Calculated properties

paraelectric SbSI
functional: SCAN
cell volume: 375.5 Å³
number of formula units Z: 4